First-principles data

Boltzmann equation in r2SCAN+U predicts that MnGa2O4 [Imma, No. 74] has a coherence fraction κ_C/κ_L at 300 K (r2SCAN+U, BTE) of 2.82 % and a r2SCAN+U BTE mode-averaged phonon linewidth normalized by frequency at 300 K of 1.89 %.
LDA gives CaCuB [P-6m2] a lowest optical phonon frequency at Γ (imaginary shown as negative) of 181.2 cm^-1.
r2SCAN+rVV10 gives RbInO [C2/m, No. 12] an E_hull of 19 meV atom⁻¹, a cohesive energy of 3.38 eV/atom and a ρ of 4.91 g/cm^3.
r2SCAN predicts that Sn4S3Te [C2/m, No. 12] (in the Ge4S3Te lattice) has a DOS near E_F (about ±0.2 eV) of 0.037 states/eV per atom.
r2SCAN predicts that AgSbS2 [Fdd2, No. 43] has a Sb–S nearest-neighbor distance of 2.48 Å and an Ag–S nearest-neighbor distance of 2.62 Å.
r2SCAN predicts that Zr2FeIr3 [R-3m, No. 166] has an electronic density of states at the Fermi level N(E_F) of 0.71 per eV per atom.
HSE06 with spin–orbit coupling predicts that hole-type charge carriers in SrNb2O4 [Pbcm, No. 57] has a maximum power factor divided by relaxation time at 300 K of 3.3 ×10¹⁰ W/(m K² s), a maximum power factor divided by relaxation time at 600 K of 8.7 ×10¹⁰ W/(m K² s) and a maximum power factor divided by relaxation time at 900 K of 15 ×10¹⁰ W/(m K² s).
PBEsol gives Ga4AlPAs4 [R3m] a lowest optical phonon frequency at Γ (imaginary shown as negative) of 45.05 cm^-1.